rev-vdW-DF2 predicts that rhombohedral B₂OS₂ (No. 160) has a total spin moment of 0.00 μB per formula unit. r²SCAN predicts that tetragonal Hg₂Nb₄O₅ (No. 123) has a total spin moment of 0.00 μB per formula unit. r²SCAN gives cubic Hf₄C₃O (No. 221) a total spin moment of 0.00 μB per formula unit. r2SCAN+rVV10 predicts that MnHfO3 (R-3) has a total spin moment of 0.00 μB per formula unit. r²SCAN gives monoclinic Fe₄Ti₂O₉ (No. 9) a total spin moment of 0.00 μB per formula unit. r²SCAN predicts that cubic Y₂Rh₆B (No. 225) has a total spin moment of 0.00 μB per formula unit. r²SCAN predicts that orthorhombic YGa₃N₄ (No. 36) has a total spin moment of 0.00 μB per formula unit. r²SCAN predicts that Sc2WFe5B2 (P4/mbm) has a total spin moment of 0.00 μB per formula unit. r²SCAN gives tetragonal BaEu₃H₄Cl₄ (No. 107) (remark: another spin order may be lower) a total spin moment of 21.0 μB per formula unit. r²SCAN gives Y2CoRhB4 (Pmc21) a total spin moment of 0.00 μB per formula unit. r2SCAN+U predicts that monoclinic BaCu₁₄O₈ (No. 15) has a total spin moment of 0.00 μB per formula unit. PBE+U predicts that tetragonal EuNi₂Ge₃ (No. 139) (remark: another spin order may be lower) has a total spin moment of 7.22 μB per formula unit. r2SCAN+rVV10 predicts that CsCl-type LaIn (Pm-3m) has a total spin moment of 0.00 μB per formula unit. LDA predicts that L10 FeNi (P4/mmm) has a total spin moment of 3.13 μB per formula unit. r2SCAN+rVV10 predicts that hexagonal In₂HfGeTe₆ (No. 189) has a total spin moment of 0.00 μB per formula unit. r2SCAN+rVV10 gives orthorhombic C₁₀H₁₀BCl₂F₄Mo (No. 59) a total spin moment of 0.00 μB per formula unit. r²SCAN predicts that PaAl8 (I4/mmm) has a total spin moment of 0.00 μB per formula unit. r2SCAN+U predicts that monoclinic Lu₂NiCoO₆ (No. 14) has a total spin moment of 3.0 μB per formula unit. r²SCAN predicts that hexagonal BaCuAs (No. 194) has a total spin moment of 0.00 μB per formula unit. LDA predicts that orthorhombic NiAg (No. 65) has a total spin moment of 0.11 μB per formula unit. r²SCAN predicts that hexagonal Zr₃N₂Cl₂ (No. 194) has a total spin moment of 0.00 μB per formula unit. r²SCAN predicts that tetragonal Ba₄CaSn₃ (No. 140) has a total spin moment of 0.00 μB per formula unit. r2SCAN+rVV10 predicts that Li2GeSeS2 (Cmc21) has a total spin moment of 0.00 μB per formula unit. r²SCAN gives monoclinic NaFe₂O₂N (No. 8) a total spin moment of 0.00 μB per formula unit.